First-principles data

* monoclinic Ca2ScNpN4 [P2/m, monoclinic]: r2SCAN net spin moment 0.25 μB/atom